DFT results

Pt2Sn3 (P63/mmc), W substituting for Sn (10-fold site), 5.56% W by r²SCAN => unit-cell parameter a 4.372 angstrom, length of lattice vector c 12.94 angstrom, mean dopant-site bond length (CN = 10) 2.968 angstrom, atomic volume change ΔΩ/Ω<sub>0</sub> -0.829 %
Pt(111) on TiO2(110) (brookite structure) by r2SCAN+rVV10 with HSE06 band edges => Φ<sub>Bn</sub> 0.972 eV; vs experiment: Pt on TiO2: Schottky barrier for electrons = 1.5 eV (single crystal, (110) face, in UHV, ideality factor 1, I-V)
hafnium copper germanide HfCuGe (P6<sub>3</sub>/mmc, hexagonal) by r²SCAN (remark: without LO-TO splitting) => highest-frequency Γ mode without LO–TO splitting 281 cm^-1
CoO<sub>6</sub>Sr<sub>2</sub>Te (P-1, triclinic) by r2SCAN+U => mass per unit volume 6.03 g cm⁻³
Zr-V-Rh compound Zr<sub>2</sub>VRh<sub>5</sub> (Pbam, orthorhombic) by r²SCAN => magnetization 0.042 T, spin polarization at the Fermi level 29 %
stannic sulfide (Pa-3, cubic) by HSE => mass per unit volume 3.834 g cm⁻³, average distance from each atom to its closest neighbor 2.360 angstrom, unit-cell parameter a 6.817 angstrom, avg. distance from Sn to its 6 NNs 2.935 angstrom; vs experiment: SnS2 (P-3m1): density = 4.6 g/cm³ (specific gravity relative to water)
DyZnGa (P63/mmc) by r²SCAN => enthalpy of formation -0.7 eV/atom
silicon-nitrogen-oxygen glass (47 at.% Si, 43 at.% N and 10 at.% O, ρ = 2.877 g/cm³) by r2SCAN+rVV10 (remark: a learned potential made the glass; this method failed its lab check; its conductivities tend to be low) => Allen–Feldman κ at 600 K 1.48 W m⁻¹ K⁻¹
hafnium zinc carbide Hf<sub>2</sub>ZnC (R-3m, rhombohedral) by r²SCAN => CIE L* 70, a* coordinate in CIELAB color space 7, b* -1, CIELAB chroma 7
MgRhPdGa (F-43m) by r²SCAN => enthalpy of formation -0.7 eV/atom
lanthanum iridium oxide La<sub>4</sub>Ir<sub>2</sub>O<sub>9</sub> (P321, trigonal), (10-10) surface plane by r²SCAN => γ<sub>surf</sub> 1.0 J m⁻²
Al<sub>5</sub>As<sub>4</sub>InP<sub>2</sub> (P3m1, trigonal) by LAK => calculated E<sub>g</sub> 2.2 eV